At the r2SCAN level, Np3MnK4O12 in Im-3m shows an effective mass of electrons of 2.50 m_0.